DFT results

compound & space group & system & method & surface ionisation energy by DD-RSH-CAM [eV] & surface electron affinity by DD-RSH-CAM [eV] \\
\hline
AlZn$_{2}$AgS$_{4}$ & I$\bar{4}$2m, No. 121 & (101) facet & DD-RSH-CAM, with the vacuum from r2SCAN & 7.12 & 3.37 \\